Within PET-OMAD-S+D3(BJ) (machine-learned potential), tetragonal ScAlTaVO₈ (I4̄) is found to have a unit-cell volume (Z = 2) of 233.0 Å³ and a volume per atom of 9.709 Å³.
monoclinic SrTiF₅ (C2/c) was studied in r²SCAN+U, where its unit-cell volume equals 371.6 Å³, its number of formula units Z equals 4 and its volume per atom equals 13.27 Å³.
orthorhombic iridium diboride (Pmmn) was studied in r²SCAN, where its volume of the unit cell equals 57.48 Å³ and its number of formula units Z equals 2.
orthorhombic Ti₃MoSi₄ (Pmmm) was studied in SOGGA, where its unit cell volume equals 111.8 Å³ and its number of formula units Z equals 1.
Within GGA-PBEsol, Ba4PbAt4 (C2/m) is found to have a volume of the unit cell of 900.8 Å³, a number of atoms in the cell of 18 and a volume per atom of 50.04 Å³.
monoclinic La₂Ge₂Si (C2/m) was studied in r²SCAN, where its volume of the unit cell (Z = 4) equals 494.6 Å³.
trigonal Nb₄BCO₂ (P3̄m1) was studied in SevenNet-0 (machine-learned potential), where its volume of the unit cell (Z = 1) equals 94.67 Å³.
Within GGA-PBEsol, orthorhombic ZrTeO₄ (Cmmm) is found to have a unit cell volume (12 atoms) of 162.3 Å³ and a volume per atom of 13.52 Å³.
AlNbO4 (P2/c) was studied in r²SCAN, where its conventional cell volume (12 atoms) equals 120.3 Å³ and its volume per atom equals 10.02 Å³.
Within vdW-DF3-opt1, rhombohedral ScTlS₂ (R3̄m) is found to have a unit cell volume (hexagonal axes, Z = 3) of 269.7 Å³ and a volume per atom of 22.48 Å³.
Within r²SCAN, hexagonal Ho₅Si₃B (P6₃/mcm) is found to have a unit cell volume of 392.6 Å³ and a number of atoms in the cell of 18.
Within r²SCAN, tetragonal LaTmMn₂C₂ (P4̄m2) is found to have a unit cell volume of 104.4 Å³ and a number of atoms in the cell of 6.
trigonal LuBiIn₂O₆ (P3̄m1) was studied in GGA-PBEsol, where its unit cell volume (Z = 1) equals 144.4 Å³.
Cd2Hg3Se2Te3 (Imm2) was studied in GGA-PBEsol, where its unit cell volume (20 atoms) equals 642.9 Å³ and its volume per atom equals 32.14 Å³.
Within r²SCAN, monoclinic In₃Ga₃N₅As (Cm) is found to have a unit cell volume of 364.3 Å³ and a number of atoms in the cell of 24.
tetragonal BaSrTiHfO₆ (I4̄) was studied in GGA-PBEsol, where its volume of the unit cell equals 260.5 Å³ and its number of formula units Z equals 2.
Zn3Cu (I4/mmm) was studied in r²SCAN+SOC, where its cell volume V (Z = 2) equals 104.7 Å³.
triclinic Li₁₀Mg₉Ta₄O₂₄ (P1) was studied in r²SCAN, where its unit-cell volume equals 445.6 Å³ and its number of atoms in the cell equals 47.
monoclinic CdAs (P2₁/c) was studied in r²SCAN+rVV10, where its volume of the conventional unit cell (8 atoms) equals 199.0 Å³.
hexagonal tricopper silicide (P6₃/mmc) was studied in r²SCAN, where its volume of the unit cell equals 93.12 Å³, its number of atoms in the cell equals 8 and its volume per atom equals 11.64 Å³.
tetragonal Li₂Mg (I4/mmm) was studied in GGA-PBE, where its unit-cell volume (6 atoms) equals 120.1 Å³.
MnFe2Pd3 (Pmmm) was studied in GGA-PBEsol, where its cell volume V (Z = 1) equals 81.61 Å³.
HfNb3C2N2 (P-6m2) was studied in GGA-PBE, where its cell volume V equals 89.97 Å³ and its number of atoms in the cell equals 8.
rhombohedral Ca₂Pd₃Ga (R3̄m) was studied in LDA, where its cell volume (hexagonal axes, Z = 3) equals 318.4 Å³ and its volume per atom equals 17.69 Å³.